{"compound": "Ir2NiZn3Zr3", "space_group": "P-62m, No. 189", "method": "r²SCAN", "mean Bader atomic volume of zirconium [Å^3]": 13.6, "mean Bader atomic volume of nickel [Å^3]": 15.7, "mean Bader atomic volume of iridium [Å^3]": 23.9, "mean Bader atomic volume of zinc [Å^3]": 14.8}
{"compound": "NbNi14Ti", "space_group": "P4/mmm, No. 123", "method": "r²SCAN", "mean Bader atomic volume of titanium [Å^3]": 8.8, "mean Bader atomic volume of niobium [Å^3]": 11.9, "mean Bader atomic volume of nickel [Å^3]": 11.3}
{"compound": "GeNiSe", "space_group": "Pca21, No. 29", "method": "r²SCAN", "mean Bader atomic volume of nickel [Å^3]": 12.3, "mean Bader atomic volume of germanium [Å^3]": 16.2, "mean Bader atomic volume of selenium [Å^3]": 20.3}
{"compound": "CoV5", "space_group": "Cmmm, No. 65", "method": "r²SCAN", "mean Bader atomic volume of vanadium [Å^3]": 12.2, "mean Bader atomic volume of cobalt [Å^3]": 15.3}
{"compound": "Ga2K2Se3", "space_group": "C2/m, No. 12", "method": "r²SCAN+rVV10", "mean Bader atomic volume of potassium [Å^3]": 21.4, "mean Bader atomic volume of gallium [Å^3]": 17.9, "mean Bader atomic volume of selenium [Å^3]": 37.9}
{"compound": "ScPd", "space_group": "Pm-3m", "method": "r²SCAN", "mean Bader atomic volume of scandium [Å^3]": 10.9, "mean Bader atomic volume of palladium [Å^3]": 24.9}
{"compound": "Cs2KNa2O6Re", "space_group": "C2/m, No. 12", "method": "r²SCAN", "mean Bader atomic volume of cesium [Å^3]": 34.7, "mean Bader atomic volume of potassium [Å^3]": 19.4, "mean Bader atomic volume of sodium [Å^3]": 9.3, "mean Bader atomic volume of rhenium [Å^3]": 8.8, "mean Bader atomic volume of oxygen [Å^3]": 16.6}
{"compound": "AgAl4Ca2Pd3", "space_group": "P-4m2, No. 115", "method": "r²SCAN", "mean Bader atomic volume of calcium [Å^3]": 14.2, "mean Bader atomic volume of palladium [Å^3]": 32.1, "mean Bader atomic volume of silver [Å^3]": 26.0, "mean Bader atomic volume of aluminum [Å^3]": 10.7}